C15 GdFe2 in Fd-3m by PBEsol → current weighted mean free path at 300 K 4.2 nm, currents spin polarisation towards the majority -6 %
antiperovskite manganese nickel nitride in Pm-3m, No. 221 by PBEsol → current weighted mean free path at 300 K 1.1 nm, size of the currents spin polarisation 0.0 %